First-principles data

Task: estimate the r2SCAN+U result for ScGaTiO5 (P21/c).
Answer: E_form -3.11 eV atom⁻¹

Q: What does HSE06 + SOC give for Sr3BiAs (Pmmn, No. 59)?
A: The undoped conductivity σ along lattice vector a divided by scattering time τ at 600 K is 0.00066 ×10¹⁸ per Ω m s, the undoped conductivity σ along lattice vector a divided by scattering time τ at 900 K is 0.023 ×10¹⁸ per Ω m s, the intrinsic σ/τ along b at 600 K is 0.00059 ×10¹⁸ per Ω m s, the intrinsic σ/τ along b at 900 K is 0.020 ×10¹⁸ per Ω m s, the σ_c/τ (undoped, 600 K) is 0.00043 ×10¹⁸ per Ω m s and the σ_c/τ (undoped, 900 K) is 0.018 ×10¹⁸ per Ω m s.

Task: estimate the HSEsol result for CdPb4Se5 (I4/mmm).
Answer: computed band gap 0.77 eV

Task: estimate the LDA result for SrAgTeCl (P4/nmm, No. 129) (remark: doubtful).
Answer: relative permittivity ε_r (electronic contribution, averaged over directions) 7.164 and mean long-wavelength refractive index 2.677

Task: estimate the r2SCAN result for Mg3AgZn2 (P4/mmm, No. 123).
Answer: bare conduction-electron plasma energy E_p 7.74 eV, smallest eigenvalue of the unscreened plasma frequency tensor 7.35 eV, energy of the lowest-lying plasmon 10.58 eV, quasi-static Q_LSPR (−ε_1/ε_2) at 633 nm 2.0, opaque-surface solar absorptance α_sol 15 % and visible light transmission (VLT) through a 10 nm film 20 %

Task: estimate the HSE06 result for Pt on Si's site next to interstitial Si in diamond cubic Si (Fd-3m) (remark: Pt_Si–Si_i(+1) has rearranged away from the named sites).
Answer: total magnetic moment in charge state +1 1 μ_B

Q: What does r2SCAN+rVV10 with HSE06 band edges give for an In vacancy defect (VIn) in AgCdInS3 (Cm, No. 8) (remark: further charges may be stable)?
A: The E(+/−) - E_VBM is 0.52 eV and the E_CBM - E(+/−) is 0.73 eV.

Task: estimate the r2SCAN+D3(BJ) result for Y substituting for Sc in a sheet of ScSe2 (1 in 12).
Answer: VBM depth below vacuum 6.33 eV

Task: estimate the r2SCAN+rVV10 result for CsHoCoSe3 (Cmcm, No. 63).
Answer: specific heat at constant volume at 298 K 0.243 kJ/(kg K)

Task: estimate the r2SCAN+rVV10 result for Cs3Sn2GeBr9 (P-3m1, No. 164).
Answer: centre of gravity of the occupied Ge 4s states with respect to the top of the valence band -7.90 eV, number of electrons in occupied 4p states per Ge atom 1.7, number of electrons in occupied 4p states per Br atom 5.5 and centre of gravity of the occupied Br 4p states with respect to the top of the valence band -3.88 eV

Task: estimate the r2SCAN+rVV10 with HSE06 band edges result for antisite As on the P sublattice (AsP) in ordered InAs0.5P0.5 (I-42d, No. 122) (at the chemical potential limit most favorable to the defect).
Answer: defect formation energy at mid-gap -0.01 eV

Q: What does r2SCAN+rVV10 with HSE06 band edges give for antisite Se on the Cd sublattice (SeCd) in ordered Cd0.8Zn0.2Se (R3m, No. 160) (site 3a: 0 0 0.4)?
A: The E(2+/+) - E_VBM is 0.14 eV, the E_CBM - E(2+/+) is 1.44 eV, the E(+/0) - E_VBM is 0.45 eV, the E_CBM - E(+/0) is 1.12 eV, the E(0/−) - E_VBM is 1.30 eV and the E_CBM - E(0/−) is 0.27 eV.